First-principles data

Compound; Symmetry; System; Theory; Remark; Energy of substitution [eV]
KInCl3; R3; cadmium on the indium site (CdIn) (site 1 of 2), 1/8 substitution; SCAN+rVV10; doubtful: it includes the strain energy of another functional's geometry; 0.8
YAgS2; P2/m; copper on the silver site (CuAg), 1/8 substitution; PBEsol; -; -0.1
PtBi2Se; R-3m; Cl substituting for Se, 1 in 7; r²SCAN+SOC; doubtful: it includes the strain energy of another functional's geometry; -1.0
rocksalt TiC; Fm-3m; silicon on the carbon site (SiC), 1/27 substitution; MS0; doubtful: it includes the strain energy of another functional's geometry; 3.6
thortveitite-type Sc2Ge2O7; C2/m; B substituting for Ge, 1 in 6; LDA; doubtful: it includes the strain energy of another functional's geometry; 0.9
YAsTe; Pnma; bismuth on the tellurium site (BiTe), 1/8 substitution; PBEsol; doubtful; 1.7
Mg4La2RhAg; Amm2; calcium on the lanthanum site (CaLa) (13-fold site), 1/8 substitution; HSE06; -; 0.3
pyrite-type PdN2; -; aluminum on the palladium site (AlPd), 1/16 substitution; MACE-MPA-0 (machine-learned potential); -; -1.8
SnPtGe; F-43m; As substituting for Ge, 1 in 8; r2SCAN; -; 0.3
CeMo2CSi2; P4/mmm; aluminum on the silicon site (AlSi), 1/8 substitution; optB86b-vdW; doubtful: it includes the strain energy of another functional's geometry; 0.6
1T'-TaTe2; -; bismuth on the tellurium site (BiTe) (site 3 of 3), 1/18 substitution; r²SCAN+D3(BJ); -; 1.3
fluorite-type PtAl2; Fm-3m; zinc on the aluminum site (ZnAl), 1/16 substitution; BEEF-vdW; -; 0.7